Calculated properties

crystal  symmetry  theory  result
AgAuAl2O4  P-6m2  r2SCAN  unit-cell volume (Z = 1) 88.52 Å³
TiCuAl2  R3m  EAM (force field)  unit cell volume (hexagonal axes, Z = 3) 191.1 Å³; volume per atom 15.92 Å³
Au(SO3)Cl  P-1  r2SCAN+rVV10  unit cell volume (Z = 4) 406.8 Å³
TiTaSnSe6  P3m1  vdW-DF2  cell volume 240.4 Å³; number of atoms in the cell 9
stannite Cu2CdSnTe4  -  HSE06+D3  volume of the conventional unit cell 461.4 Å³; number of formula units Z 2
Ga4Te5Se  P1  HSE06  volume of the unit cell 312.8 Å³; number of atoms in the cell 10; volume per atom 31.28 Å³
CdHg2Te2Se  Cmc2_1  GAM  unit cell volume 884.4 Å³; number of formula units Z 4
HgCoSe2  I-42d  r2SCAN  cell volume 397.1 Å³; number of atoms in the cell 16
TaAu  Pmmn  MS-PBEl  unit cell volume 68.90 Å³; number of atoms in the cell 4
Ba4Hf3S10  I4/mmm  r2SCAN+rVV10  unit cell volume 873.1 Å³; number of atoms in the cell 34; volume per atom 25.68 Å³
Ni3S2  R32  PET-OMat-S (machine-learned potential)  conventional cell volume (hexagonal axes, Z = 3) 200.4 Å³; volume per atom 13.36 Å³
Ag2CuIn2  I4/mmm  PBEsol  unit-cell volume 184.7 Å³; number of formula units Z 2
PaI4F  I4/m  r2SCAN+rVV10  volume of the conventional unit cell (Z = 2) 477.7 Å³; volume per atom 39.81 Å³
Nb2TaMo  Cmm2  SCAN  cell volume V 137.3 Å³; number of formula units Z 2
BeZnGe2As4  I-4  GAM  volume of the unit cell (Z = 2) 362.7 Å³
Li2Tm3PS4  R3m  r2SCAN  conventional cell volume (hexagonal axes) 648.3 Å³; number of formula units Z 3
hexagonal ZnTe  P6_3mc  MS2  volume of the conventional unit cell 111.6 Å³; number of formula units Z 2
PbSiGe2  P-4m2  rVV10  cell volume V 110.6 Å³; number of atoms in the cell 4; volume per atom 27.65 Å³
Ag2SbAlTe4  I-4  PBEsol+D3(BJ)  conventional cell volume (16 atoms) 508.9 Å³; volume per atom 31.80 Å³
Co4FeNi3  Im-3m  SevenNet-l3i5 (machine-learned potential)  unit-cell volume (16 atoms) 178.6 Å³
V2ZnN  P6_3/mmc  SG4  unit cell volume (8 atoms) 91.05 Å³
Ti4SnSe6Te4  P3m1  rev-vdW-DF2  cell volume V 369.1 Å³; number of formula units Z 1
SnO2  Cc  SevenNet-l3i5 (machine-learned potential)  volume of the conventional unit cell 575.5 Å³; number of atoms in the cell 24
Ca2Y4SO7  R3m  r2SCAN-L  conventional cell volume (hexagonal axes) 699.5 Å³; number of formula units Z 3